When La2TaRh3Ge4 [P-4m2] is calculated with DFT-r2SCAN, the formation energy per atom is -0.79 eV/atom.
When SnTe [Pnma] (for T = 300 K) is calculated with r2SCAN+rVV10, the phononic part of the thermal conductivity is 1.4 W m-1 K-1, the kL (no isotope scattering) is 1.4 W m-1 K-1, the polycrystalline lattice thermal conductivity (100 nm grain size) is 1.2 W m-1 K-1, the thermal diffusivity α (lattice only) is 1.1 mm²/s, the volumetric heat capacity at constant volume is 1.26 MJ/(m³ K) and the anharmonic phonon line width in % of frequency (heat-capacity-weighted average) is 1.9. When SnTe (Fm-3m) is measured, the thermal conductivity is 9.1 W/(m K) (300 K).
We ran r2SCAN+D3(BJ) on a sheet of ZrSe3 [P21/m] (2 ML) and found that its cleavage energy is 0.37 J/m2.
When Ta2Li8O9 [P-1] is calculated with DFT-HSE06, the optical permittivity ε_opt is 3.33, the index of refraction is 1.83, the birefringence is 0.042, the reflectance R (hν < Eg) is 0.085 and the αe is 18.8 Å³ per formula unit.
When Li2CaSr3 [P4/mmm] is calculated with SevenNet-0 (machine-learned potential), the lowest q = 0 optical phonon frequency ν_opt (minus sign if imaginary) is 39.82 cm-1.
When RuSb2(010) (Pnnm) on an AlInP2(100) (P-4m2) [zincblende (110)] substrate, coincidence cell 3 is calculated with r2SCAN+rVV10, the work of separation W_sep is 1.48 J/m2, the shortest distance across the interface is 2.49 Å and the dipole-induced potential shift at the interface is -0.283 eV.
When TaNiSb [P63/mmc] is calculated with PBEsol+DMFT, the largest long-lived d-shell local moment in the paramagnetic state is 0.053 μB, the max. d-shell μ_inst is 0.968 μB and the QP mass enhancement is 1.104.
When UBi2Rb2S6 [C2/m] is calculated with r2SCAN+rVV10, the effective hole mass parallel to a is 8.4 m0.
We ran DFT-PBEsol on B4PAs2Sb [Cm] and found that its bulk modulus K is 136 GPa.
When Pd7MgSb2 [I4/mmm] is calculated with DFT-r2SCAN, the ħω_p (intraband, unscreened) is 4.90 eV, the minimum unscreened plasma energy over polarizations is 4.63 eV, the localised surface plasmon Q factor (−ε1/ε2) for 633 nm light is 0.44, the solar absorptivity of the opaque material is 36 %, the luminous transmittance of a 10 nm thick film is 26 % and the hyperbolic window width is 0.00 eV.
We ran DFT-r2SCAN on K2PaTaO6 [P4mm] and found that its Vzz at the Ta nucleus is 25.3 ×10²¹ V/m², its tantalum electric field gradient (EFG) asymmetry parameter is 0.00, its size of the Ta NMR quadrupolar coupling CQ is 1941 MHz and its frequency of the uppermost Ta NQR line is 416 MHz.
When C5H5NTe3 [P-1] is calculated with rVV10 (remark: without LO-TO splitting), the highest Γ-point phonon frequency is 3032 cm-1.
When Hg2Mg4SeTe5 [P3m1] (+1.6% uniaxial strain along [11-20]) is calculated with DFT-HSE06, the calculated electronic band gap is 0.66 eV.
We ran DFT-HSE06 on Cr3Mn3Sb2O16 [Cm] and found that its largest unsigned sphere-projected magnetic moment among manganese sites is 2.71 μB, its largest unsigned sphere-projected magnetic moment among chromium sites is 2.41 μB and its largest unsigned sphere-projected magnetic moment among oxygen sites is 0.25 μB.
We ran r2SCAN+rVV10 on AlSbSe4 [C2/m] and found that its Vzz at the Al nucleus is 0.19 ×10²¹ V/m², its aluminum electric field gradient (EFG) asymmetry parameter is 0.79, its size of the Al NMR quadrupolar coupling CQ is 0.661 MHz, its frequency of the uppermost Al NQR line is 0.181 MHz, its Vzz at the Sb nucleus is -5.39 ×10²¹ V/m² and its antimony electric field gradient (EFG) asymmetry parameter is 0.26.
When La2ScRh4Si3 [C222] is calculated with DFT-PBEsol, the density of states within about 0.4 eV of the Fermi energy is 0.594 states/eV per atom.
When Ag2ZnSnS4 [I-42m] (+0.5% biaxial strain in the (001) plane) is calculated with DFT-HSE06, the lowest q = 0 optical phonon frequency ν_opt (minus sign if imaginary) is 49.87 cm-1.
We ran DFT-HSE06 on Pu2CeCs2Se6 [C2/m] and found that its calculated electronic band gap is 1.02 eV.
We ran DFT-r2SCAN on Ca3Ru4Ga4 [I-43m] and found that its ε″ (interband, 0.5 eV) is 87, its ε″ (interband, 0.75 eV) is 60, its ε″ (interband, 1 eV) is 48, its ε″ (interband, 1.25 eV) is 41, its ε″ (interband, 1.5 eV) is 30 and its ε″ (interband, 2 eV) is 12.
We ran DFT-HSE06 on Hf_i migration in GaSb (q = +1, unpaired electrons: 3) (remark: If the spin changes on the way, to 1 unpaired electrons, the barrier in r2SCAN could be as low as 1.19 eV) and found that its E_mig for diffusion in three dimensions is 1.68 eV.
When MnNiSe2 [P-3m1] is calculated with DFT-r2SCAN, the volume is 17.8 A^3/atom.
When Pu2RbSbS8 [Cm] is calculated with r2SCAN+rVV10, the Rb 4p orbital occupancy per atom is 6.0, the occupied Rb 4p band center relative to the valence band maximum is -10.07 eV, the Pu 6d orbital occupancy per atom is 2.4, the Pu 5f orbital occupancy per atom is 5.1, the occupied Pu 5f band center relative to the valence band maximum is -1.39 eV and the Sb 5s orbital occupancy per atom is 1.8.
When Ta2BaO6 [Pmma] is calculated with DFT-r2SCAN (remark: no self-trapped carrier was found), the self-trapping energy EST for electrons is 0.00 eV.
When Ca3Ce2NpN6 [C2/m] is calculated with DFT-HSE06, the calculated electronic band gap is 1.59 eV.